Computed values

pyrite-type NiSe2 in Pa-3 | r2SCAN+rVV10 | volume of the conventional unit cell: 215.2 Å³ | number of formula units Z: 4 | volume per atom: 17.93 Å³
Ti₃TaP₂ in I4mm | r2SCAN+SOC | volume of the conventional unit cell (12 atoms): 176.9 Å³ | volume per atom: 14.75 Å³
Al3GaC2O2 in Fmm2 | hybrid DFT (HSE06) | volume of the conventional unit cell: 364.2 Å³ | number of atoms in the cell: 32
Hf₅Sb₃ in I4/mcm | DFT (r2SCAN) | volume of the conventional unit cell (Z = 4): 687.4 Å³
Al₂In₂AsP₃ in P3m1 | vdW-DF3-opt1 | volume of the conventional unit cell: 188.8 Å³ | number of formula units Z: 1
ZrSe in Cmcm | DFT (r2SCAN) | volume of the conventional unit cell: 159.8 Å³ | number of formula units Z: 4
PtRhTa in Imm2 | DFT (r2SCAN) | volume of the conventional unit cell (6 atoms): 92.64 Å³ | volume per atom: 15.44 Å³
Ti₂PbCaO₆ in P4/mmm | DFT-PBE | volume of the conventional unit cell (Z = 1): 120.9 Å³
ordered Hf₀.₅Ti₀.₅O₂ in Cm | DFT-PBEsol | volume of the conventional unit cell (24 atoms): 316.7 Å³
Sn₂GeO₄ in Pc | r2SCAN+rVV10 | volume of the conventional unit cell (14 atoms): 212.5 Å³ | volume per atom: 15.18 Å³
Zn₃Sb₂ in C2/m | r2SCAN+rVV10 | volume of the conventional unit cell (20 atoms): 494.2 Å³
V₂TiN in P4/nmm | DFT (r2SCAN) | volume of the conventional unit cell (8 atoms): 93.92 Å³